SrCa2MnCl8 [P2/m] by r²SCAN+U+rVV10 => site-averaged Mn spin moment (incl. induced contributions) 5 Bohr magnetons
Ba5CAs2 [Pnma] by DFT (r2SCAN) => calculated direct band gap 0.85 eV
Ru2GaGe [P4/mmm] by DFT (r2SCAN) => Ru-4d N(E_F) per eV per Ru atom 0.82, Ga-4s N(E_F) per eV per Ga atom 0.040, Ga-4p N(E_F) per eV per Ga atom 0.11, Ge-4s N(E_F) per eV per Ge atom 0.063, Ge-4p N(E_F) per eV per Ge atom 0.10
NaGdTiO4 [Pbcm] by DFT (r2SCAN) (remark: has imaginary modes) => wavenumber of the most imaginary phonon mode -82 cm-1, max. phonon frequency 917 cm-1, highest LO phonon frequency at Γ 912 cm-1
FeH2P3O10 [P21/c] by hybrid DFT (HSE06) => maximum absolute local magnetic moment on Fe (atomic-sphere integration) 4.08 Bohr magnetons
CrMn2FeN [P4/mmm] by r²SCAN + SOC => N orbital moment for magnetization along the a axis 0.000 Bohr magnetons
ScWSi [Pnma], (101) surface by RPBE => H adsorption energy (RPBE) -1.06 eV, Cl adsorption energy (RPBE) -2.53 eV, ΔE_H* − ΔE_Cl* (RPBE) 1.47 eV
BiSb3Te6 [R3m], temperature: 300 K by r²SCAN+rVV10 => lattice contribution to the thermal conductivity 1.3 W/m-K, monoisotopic lattice thermal conductivity 1.3 W/m-K, lattice thermal conductivity at a crystallite size of 100 nm 1.0 W/m-K, lattice contribution to the thermal diffusivity 1.0 mm²/s, C_V/V 1.22 MJ/(m³ K), specific-heat-weighted anharmonic phonon linewidth in percent of frequency 3.3 [observed: Bi0.5Sb1.5Te3 (alloy, R-3m): thermal conductivity 0.9 W/(m K) (298 K, lattice part, p-type, excess Te)]
α-quartz BeF2 [P3121], at 300 K by DFT (r2SCAN) => frequency ω at which the normalized cumulative κ_L reaches 90% 458 cm-1
LaHf2Co9 [R-3m] by DFT (r2SCAN) => density of electronic states at ε_F 0.94 per eV per atom
MgTiTeO6 [P312] by DFT (PBEsol) => elastic stiffness coefficient c33 149.3 GPa, elastic stiffness coefficient c44 48.29 GPa, Poisson's ratio (Voigt–Reuss–Hill average) 0.286, isotropic aggregate V_P 6.473 km s⁻¹, transverse acoustic velocity v_T in polycrystalline form 3.545 km s⁻¹, Debye temperature Θ_D from the average sound velocity 525.6 K
Cd2AsCl2 [P21/c] by r²SCAN+rVV10 => Cd 4d orbital occupancy per atom 10, occupied Cd 4d band center relative to the valence band maximum -8.49 eV, As 4s orbital occupancy per atom 1.7, occupied As 4s band center relative to the valence band maximum -10.68 eV, As 4p orbital occupancy per atom 4.1, occupied As 4p band center relative to the valence band maximum -2.39 eV